DFT-HSE06 gives C13H17N3OS (#2) a calculated band gap Eg of 4.20 eV.
DFT-HSE06 predicts that K2PbCeS4 (#10) has a calculated band gap Eg of 1.37 eV.
DFT-r2SCAN gives Sc6AlGaO2 (#69) (under uniaxial strain of -1.5% in the [010] direction, other dimensions fixed) a calculated band gap Eg of 0.00 eV.
DFT-HSE06 predicts that CaPdP2O7 (#74) has a calculated band gap Eg of 2.37 eV.
DFT-r2SCAN gives RhZn5 (#71) a calculated band gap Eg of 0.00 eV.
DFT-HSE06 predicts that Ag16ScGa15Se24S8 (P1) has a calculated band gap Eg of 1.69 eV.
HISS+SOC predicts that Ru3Rh (P63/mmc) has a calculated band gap Eg of 0.00 eV.
r²SCAN+rVV10 gives uzonite (As4S5) a calculated band gap Eg of 1.95 eV.